First-principles data

At the r2SCAN meta-GGA level, HfYAs2 (R-3m) shows a total moment μ_tot of 0.00 μB per formula unit.
At the r2SCAN+rVV10 level, FeLiSe2 (I-42d) shows a total moment μ_tot of 0.00 μB per formula unit.
At the DFT (PBE) level, GaCuCo3 (P213) (remark: another spin order may be lower) shows a total moment μ_tot of 4.02 μB per formula unit.
At the HSE06 hybrid DFT level, Mg3Al14O24 (Cm) shows a total moment μ_tot of 0.00 μB per formula unit.
At the HSE06 hybrid DFT level, Sc2Pr2SrO7 (I4/mmm) (remark: other calculations of this phase find no net moment) shows a total moment μ_tot of 4.00 μB per formula unit.
At the r2SCAN meta-GGA level, L12 MnNi3 (Pm-3m) shows a total moment μ_tot of 5.6 μB per formula unit.
According to r2SCAN meta-GGA, Al47PbSi16 (I4/mmm) has a total moment μ_tot of 0.00 μB per formula unit.
At the HSE06 hybrid DFT level, AlCuO2 (I-42d) shows a total moment μ_tot of 0.00 μB per formula unit.
At the r2SCAN+rVV10 level, Hg2BeTe3 (Cmc21) shows a total moment μ_tot of 0.00 μB per formula unit.
At the r2SCAN meta-GGA level, La12Co6Sb (Im-3) shows a total moment μ_tot of 0.56 μB per formula unit.
At the r2SCAN meta-GGA level, Sr16BeZn7P16 (P1) shows a total moment μ_tot of 0.00 μB per formula unit.
According to r2SCAN+rVV10, VCs2S3 (Cmcm) has a total moment μ_tot of 1.00 μB per formula unit.
At the HSE06+D3 level, Ga2Te5 (C2/m) shows a total moment μ_tot of 0.00 μB per formula unit.
At the r2SCAN meta-GGA level, shandite-type Tl2Pd3S2 shows a total moment μ_tot of 0.00 μB per formula unit.
According to r2SCAN meta-GGA, Pt6CoHf (P4/mmm) has a total moment μ_tot of 3.21 μB per formula unit.
According to DFT-LDA, Ni2Pt3Fe5 (P2/m) (remark: doubtful; another spin order may be lower) has a total moment μ_tot of 15.35 μB per formula unit.